Simulation summary

formula  symmetry  method  remark  result
tetragonal cobalt nickel germanide CoNi2Ge6  I4/mmm  PET-OMat-S (machine-learned potential)  -  cell volume V 276.4 Å³; number of atoms in the cell 18; volume per atom 15.36 Å³
Au2Cd3  R-3m  r2SCAN+rVV10  -  cell volume (hexagonal axes, Z = 3) 284.0 Å³
Ti2N2O  I4/mmm  PET-MAD-S 1.6 (machine-learned potential)  -  cell volume 141.5 Å³; number of atoms in the cell 10
wurtzite-stannite MgCu2SiSe4  -  HSE  -  unit cell volume 356.8 Å³; number of atoms in the cell 16; volume per atom 22.30 Å³
orthorhombic Ti4Si3Ge  Pmmm  GGA-PBEsol  -  unit-cell volume 232.0 Å³; number of formula units Z 2
cubic Na6OTe2  Fm-3m  HSE  -  unit cell volume 900.3 Å³; number of atoms in the cell 36
orthorhombic In2SeBr2Cl2  Fmmm  GGA-PBEsol  -  unit-cell volume 863.4 Å³; number of formula units Z 4
delta-aluminum oxyhydroxide  Pmn2_1  vdW-DF3-opt2  -  conventional cell volume (Z = 2) 56.96 Å³
orthorhombic V3CN2  Amm2  MACE-MPA-0 (machine-learned potential)  -  volume of the unit cell (Z = 2) 115.1 Å³
orthorhombic strontium copper palladium oxide Sr7Cu16PdO24  Pmm2  r2SCAN+U  -  volume of the unit cell (48 atoms) 643.2 Å³
Mg2VN3  Cmc21  r²SCAN  -  unit cell volume 287.3 Å³; number of atoms in the cell 24; volume per atom 11.97 Å³
orthorhombic Nb-Ga compound NbGa2  Cmmm  r²SCAN  -  volume of the conventional unit cell 193.2 Å³; number of atoms in the cell 12
tetragonal Zr-Co compound Zr2Co  I4/mcm  optB88-vdW  -  cell volume 218.5 Å³; number of formula units Z 4; volume per atom 18.21 Å³
orthorhombic yttrium oxyiodide (YOI)  Pmmn  SCAN+rVV10  -  cell volume V 160.8 Å³; number of formula units Z 2
triclinic palladium gold fluoride PdAuF5  P-1  r²SCAN  -  unit-cell volume 105.6 Å³; number of atoms in the cell 7
Mg5B4  P-6m2  r²SCAN  -  volume of the unit cell (72 atoms) 985.0 Å³
tetragonal Ta-W-Mo compound Ta2WMo  P4/mmm  MACE-MPA-0 (machine-learned potential)  -  cell volume 67.94 Å³; number of formula units Z 1
RuFeSe4  P2/m  WC  -  conventional cell volume 104.9 Å³; number of atoms in the cell 6
PbFCl-type LaOI  P4/nmm  GGA-PBEsol  doubtful: it relaxed to a cell whose proportions differ from the given one's by over 8%  cell volume 158.0 Å³; number of formula units Z 2
orthorhombic cobalt phosphosulfide (CoPS)  Pmn2_1  HSE12s  -  unit cell volume (6 atoms) 80.94 Å³
tetragonal Ca2MgNP  P4/mmm  WC  -  cell volume 91.99 Å³; number of atoms in the cell 5; volume per atom 18.40 Å³
NaCuMnTe2  P3m1  r2SCAN+rVV10  -  volume of the unit cell 124.3 Å³; number of formula units Z 1
rhombohedral sodium azide  -  optB86b-vdW  -  unit cell volume (hexagonal axes) 172.5 Å³; number of atoms in the cell 12; volume per atom 14.37 Å³
B2 RhGa  Pm-3m  GGA-PBEsol  -  unit cell volume 26.92 Å³; number of atoms in the cell 2